Computed values

At the B3LYP level, mixed-valence perovskite AuCsI3 shows a unit cell volume of 1005 Å³ and a number of formula units Z of 4.
According to SevenNet-0+D3(BJ) (machine-learned potential), barium gallate [P2_1, monoclinic] has a volume of the unit cell (28 atoms) of 447.9 Å³ and a volume per atom of 16.00 Å³.